1. NaLa2GaS5 in Cmc2_1: r²SCAN conduction-band effective mass 0.69 m_0
2. BaBi2Sc2Se7 in R32: PBEsol conduction-band effective mass 1.84 m_0
3. K2MgF4 in I4/mmm: r²SCAN conduction-band effective mass 0.58 m_0
4. Ca3In2As4 in C2/m: r²SCAN+SOC conduction-band effective mass 0.27 m_0
5. MgTiCl6 in P-3: PBEsol conduction-band effective mass 2.77 m_0
6. MgZr2O5 in Cmcm: r²SCAN+rVV10 conduction-band effective mass 1.58 m_0
7. Pb5Se4Te in R3m: PBEsol conduction-band effective mass 0.57 m_0
8. lutetium scandate in P6_3cm: r²SCAN conduction-band effective mass 0.98 m_0
9. Fr2SeF6 in P-3m1: r²SCAN conduction-band effective mass 1.80 m_0
10. BaZr(PO4)2 in P-3m1: r²SCAN conduction-band effective mass 0.98 m_0
11. Sr5Ca3Si4 in Pm: r²SCAN conduction-band effective mass 0.27 m_0
12. Rb2KAu3As2 in R-3m: r²SCAN+rVV10 conduction-band effective mass 0.36 m_0
13. Sr2ScSbO6 in I4/m: r²SCAN conduction-band effective mass 0.62 m_0
14. PdSBr in C2/m: TASK (remark: doubtful) conduction-band effective mass 0.75 m_0
15. Fr2AgBiI6 in Fm-3m: r²SCAN+rVV10 conduction-band effective mass 0.22 m_0
16. indium oxyhydroxide in Pmn2_1: r²SCAN conduction-band effective mass 0.27 m_0